r²SCAN + SOC predicts that p-type conduction in La2BiN (P4/nmm, No. 129) (remark: The undoped crystal's own electrons and holes change the coefficient by 10 μV/K or more up to 10²⁰ per cm³ at 300 K, up to 10²⁰ at 600 K and up to 10²¹ at 900 K, and the second set's often at heavier doping and lower temperature too. Those values, of which some even have their sign reversed, hang on the overlap, and on giving electrons and holes the same relaxation time. r2SCAN can close a real gap) has a maximum power factor divided by relaxation time at 300 K of 7.7 ×10¹⁰ W/(m K² s), a maximum power factor divided by relaxation time at 600 K of 22 ×10¹⁰ W/(m K² s) and a maximum power factor divided by relaxation time at 900 K of 34 ×10¹⁰ W/(m K² s).

DFT (PBEsol) gives Li2MgSnSe4 (I-4) (remark: without LO-TO splitting) a highest optical phonon frequency at Γ of 349 1/cm.

r²SCAN with HSE06 band edges predicts that Sc vacancy in YSc3Se6 (P21/m) (site 2e at 0.17 0.25 0.6, in the growth that favours it most) (remark: further charges may be stable) has a formation energy E_f of the defect with charge +1 for a Fermi level at the top of the valence band of 1.62 eV, a formation energy E_f of the defect with charge -1 for a Fermi level at the top of the valence band of 2.10 eV, a formation energy E_f of the defect with charge -2 for a Fermi level at the top of the valence band of 2.24 eV and a formation energy E_f of the defect with charge -3 for a Fermi level at the top of the valence band of 2.58 eV.

r2SCAN meta-GGA predicts that La2Ni4Si3P (P4mm, No. 99) has a calculated energy gap of 0.00 eV.